Calculated properties

Q: What does HSE06+D3 give for IrSF (space group P3m1)?
A: The unit cell volume (3 atoms) is 47.31 Å³.

Task: estimate the r2SCAN+D3(BJ) result for Bi2SSeCl2 (space group Cm).
Answer: unit cell volume 347.1 Å³ and number of formula units Z 2

Task: estimate the PET-MAD-S 1.6 (machine-learned potential) result for SrAuIn2Ge (space group I4mm).
Answer: unit cell volume (10 atoms) 245.6 Å³

Task: estimate the MACE-MPA-0 (machine-learned potential) result for AgTaO3 (space group R-3c).
Answer: unit-cell volume (hexagonal axes) 375.2 Å³, number of atoms in the cell 30 and volume per atom 12.51 Å³

Q: What does rVV10 give for NbN (space group Fm-3m)?
A: The unit-cell volume is 90.73 Å³, the number of formula units Z is 4 and the volume per atom is 11.34 Å³.

Q: What does MACE-MPA-0 (machine-learned potential) give for Pd2Al (space group I4/mmm)?
A: The unit cell volume (Z = 2) is 89.10 Å³.

Q: What does PET-MAD-S 1.6 (machine-learned potential) give for BaSrCa2Au4Zn4 (space group C2/m)?
A: The unit cell volume is 580.7 Å³ and the number of atoms in the cell is 24.

Q: What does r2SCAN+rVV10 give for Rb2Pu2TiS6 (space group C2/m)?
A: The volume of the unit cell is 612.7 Å³ and the number of formula units Z is 2.

Task: estimate the HISS result for TaCo3 (space group P6_3/mmc).
Answer: conventional cell volume 90.83 Å³, number of formula units Z 2 and volume per atom 11.35 Å³

Task: estimate the r2SCAN meta-GGA result for YRh6Si4 (space group P-6m2).
Answer: conventional cell volume (Z = 1) 158.1 Å³ and volume per atom 14.37 Å³

Q: What does r2SCAN meta-GGA give for Li2Mn3CuP3 (space group Pmmn)?
A: The volume of the unit cell (Z = 2) is 279.5 Å³.

Q: What does DFT (PBE) give for NdNi4Sn2 (space group I4/mcm)?
A: The volume of the unit cell (28 atoms) is 469.6 Å³.

Task: estimate the DFT (PBEsol) result for ZrRuCoGe (space group P4/nmm).
Answer: cell volume V 113.1 Å³, number of atoms in the cell 8 and volume per atom 14.14 Å³

Q: What does LDA+SOC give for V2W (space group I4/mmm)?
A: The unit cell volume (Z = 2) is 80.83 Å³.

Task: estimate the DFT (PBEsol) result for In2AlSbAs2 (space group P3m1).
Answer: unit cell volume 170.4 Å³ and number of atoms in the cell 6

Task: estimate the PET-OMat-S (machine-learned potential) result for Mg5NiZn4 (space group P4/mmm).
Answer: conventional cell volume 170.8 Å³, number of formula units Z 1 and volume per atom 17.08 Å³

Q: What does B3LYP give for C15 YFe2 (space group Fd-3m)?
A: The cell volume is 444.7 Å³, the number of formula units Z is 8 and the volume per atom is 18.53 Å³.

Q: What does r2SCAN meta-GGA give for HfRhCuZn (space group I-4m2)?
A: The cell volume V (Z = 2) is 118.6 Å³.

Task: estimate the r2SCAN meta-GGA result for MnIrGe (space group P-62m).
Answer: volume of the conventional unit cell (9 atoms) 132.3 Å³ and volume per atom 14.70 Å³

Q: What does r2SCAN meta-GGA give for Al3PAs2 (space group Imm2)?
A: The unit-cell volume is 264.4 Å³ and the number of atoms in the cell is 12.

Task: estimate the r2SCAN meta-GGA result for Fe5Co6Ga (space group Immm).
Answer: unit-cell volume (24 atoms) 275.5 Å³

Task: estimate the SevenNet-0 (machine-learned potential) result for K2AgVCl6 (space group P-3m1).
Answer: volume of the unit cell 283.4 Å³ and number of formula units Z 1

Task: estimate the r2SCAN meta-GGA result for DyPaN2 (space group R-3m).
Answer: unit cell volume (hexagonal axes, 12 atoms) 177.8 Å³

Task: estimate the r2SCAN+D3(BJ) result for germanium(IV) sulfide (GeS2) (space group P6_3mc).
Answer: cell volume (Z = 2) 118.4 Å³

Q: What does r2SCAN+rVV10 give for LiBaBiSe3 (space group P2_1/m)?
A: The cell volume V (Z = 2) is 340.4 Å³.

Q: What does r2SCAN meta-GGA give for Lu2AsTe (space group P-3m1)?
A: The unit cell volume is 403.9 Å³ and the number of formula units Z is 4.

Task: estimate the r2SCAN meta-GGA result for VNi6Pt (space group P-6m2).
Answer: cell volume 90.80 Å³ and number of formula units Z 1

Task: estimate the revTPSS result for defect chalcopyrite zinc selenogallate (space group I-4).
Answer: cell volume (Z = 2) 337.8 Å³

Task: estimate the r2SCAN meta-GGA result for B1 calcium monotelluride.
Answer: conventional cell volume 260.8 Å³ and number of atoms in the cell 8

Q: What does r2SCAN meta-GGA give for Nb8Re (space group I4/mmm)?
A: The cell volume V is 315.9 Å³ and the number of formula units Z is 2.

Q: What does HSE06 hybrid DFT give for AgAl2S3I (space group Cm)?
A: The conventional cell volume (Z = 2) is 348.1 Å³.

Task: estimate the PET-OMat-S (machine-learned potential) result for La2VAlO6 (space group P4/mmm).
Answer: unit cell volume 117.6 Å³ and number of formula units Z 1